Calculated properties

IrRhZnSi (F-43m), (110) surface, 6.3 Å film by BEEF-vdW (remark: doubtful: it includes the strain energy of another functional's geometry) → surface energy 1.2 J/m²
AlZnZr2 (Amm2, orthorhombic), (010) facet, d_slab = 6.7 Å by r2SCAN+rVV10+SOC (remark: doubtful: it includes the strain energy of another functional's geometry) → surface energy 2.0 J/m²
O10TaV3 (P4/n, tetragonal), (102) facet by r2SCAN+rVV10 → surface energy 0.8 J/m²
SbSrY (I4/mmm, tetragonal), (001) facet, d_slab = 8.6 Å by r2SCAN → surface energy 0.4 J/m²
AlGaIn4Li2Sb4Te4 (P-42m, tetragonal), (001) facet by r2SCAN+rVV10 (remark: may be polar) → surface energy 0.7 J/m²
Bi4Se2Te (R-3m, rhombohedral), (0001) facet by r2SCAN+D4 → surface energy 0.2 J/m²
AlFe2Pt3 (P-3m1, trigonal), (0001) facet by r2SCAN → surface energy 1.4 J/m²
YNiSi (Pnma), (100) surface, ending in Y over NiSi by r2SCAN → surface energy 1.7 J/m²
Cr2GaTe4 (Fd-3m, cubic), (311) facet by r2SCAN → surface energy 0.5 J/m²
PtS (platinous sulfide) (P4_2/m, tetragonal), (111) facet by r2SCAN → surface energy 1.2 J/m²
AuIn2Pd2 (P4/mbm, tetragonal), (100) facet, d_slab = 7.4 Å by r2SCAN → surface energy 1.2 J/m²
Cd2P3SbSn2 (C2, monoclinic), (110) facet by r2SCAN+rVV10 → surface energy 0.8 J/m²